Formula	Space group	System	Method	Remark	Highest-frequency Γ mode without LO–TO splitting [1/cm]
trigonal HfZrNbTe6	P3m1	biaxial ε∥ = +1.6%, (0001) plane	r2SCAN+rVV10	without LO-TO splitting	230